DFT-HSE06 run on keatite (SiO2) in P43212 finished: calculated maximum bandgap in the neighbourhood of the Fermi energy = 7.555 eV, calculated gap between the highest occupied and lowest unoccupied levels = 7.555 eV; vs measured: SiO2 (phase not stated): band gap = 9.0 eV (indirect)
HISS run on magnesium selenide (MgSe) in No. 136 finished: calculated maximum bandgap in the neighbourhood of the Fermi energy = 4.076 eV, calculated gap between the highest occupied and lowest unoccupied levels = 4.076 eV; vs measured: MgSe (zinc blende, F-43m): band gap = 4.05 eV (300 K)
DFT-HSE06 run on Cu₂SiS₃ in No. 43, O_S defect (site 3 of 3), 1 out of 12 finished: calculated maximum bandgap in the neighbourhood of the Fermi energy = 2.122 eV, calculated gap between the highest occupied and lowest unoccupied levels = 2.122 eV; vs measured: undoped Cu2SiS3 (phase not stated): band gap = 2.56 eV
DFT-HSE06 run on langasite-type Ba₃Ga₃Si₂NbO₁₄ finished: calculated maximum bandgap in the neighbourhood of the Fermi energy = 5.207 eV, calculated gap between the highest occupied and lowest unoccupied levels = 5.207 eV